First-principles data

Ag₂Hg₂TiS₄ in I4̄2m by LDA -> conventional cell volume (Z = 2) 369.9 Å³
caesium hexafluorophosphate in R3̄m by r²SCAN -> conventional cell volume (hexagonal axes) 404.4 Å³, number of atoms in the cell 24, volume per atom 16.85 Å³
AgIn4GaSe8 in P-42m by r2SCAN+rVV10 -> conventional cell volume 387.2 Å³, number of formula units Z 1
LiWRu₂ in Fm3̄m by r²SCAN -> conventional cell volume (Z = 4) 216.2 Å³
zinc nickel cyanide in Pccm by r²SCAN -> conventional cell volume 353.2 Å³, number of atoms in the cell 20
Pt₂AuSn₆ in P3̄1m by r²SCAN -> conventional cell volume (9 atoms) 224.9 Å³
Sr₄Ir₄AlCdSi₂ in I4mm by PBEsol -> conventional cell volume (Z = 2) 560.2 Å³
TaIr₅ in C2/m by PET-OMat-S (machine-learned potential) -> conventional cell volume (Z = 2) 179.8 Å³
Y₂Nb₃FeGe₄ in C222 by r²SCAN -> conventional cell volume (Z = 2) 380.7 Å³
MoSTe in F4̄3m by PBEsol -> conventional cell volume (48 atoms) 1043 Å³
Ir₂AgAuSn₈ in I4/mmm by MACE-MPA-0 (machine-learned potential) -> conventional cell volume 576.5 Å³, number of atoms in the cell 24
thorium nitride bromide in P4/nmm by PBEsol -> conventional cell volume (6 atoms) 123.5 Å³, volume per atom 20.59 Å³
NbCo₄Al₃ in I4/mmm by SevenNet-l3i5 (machine-learned potential) -> conventional cell volume (Z = 2) 200.2 Å³, volume per atom 12.51 Å³
ZrTiGe₂Si₂ in C2 by MACE-MPA-0 (machine-learned potential) -> conventional cell volume 193.9 Å³, number of atoms in the cell 12, volume per atom 16.16 Å³
LiGd₂Os in Fm3̄m by r²SCAN -> conventional cell volume (16 atoms) 339.7 Å³
SrMgAsI in R-3m by PET-OMat-S+D3(BJ) (machine-learned potential) -> conventional cell volume (hexagonal axes, 24 atoms) 748.8 Å³